Calculated properties

PET-MAD-S 1.6 (machine-learned potential) run on Al3Y2Si2 (space group #12) finished: unit cell volume = 267.4 Å³, number of formula units Z = 2
GGA-PBE run on potassium tetrachloroborate (space group #121) finished: unit-cell volume (Z = 2) = 354.8 Å³
GGA-PBEsol run on InGa2AsSb2 (space group P3m1) finished: unit cell volume = 171.0 Å³, number of atoms in the cell = 6
HSE run on ZrAg2O3 (space group #12) finished: volume of the unit cell = 367.4 Å³, number of atoms in the cell = 24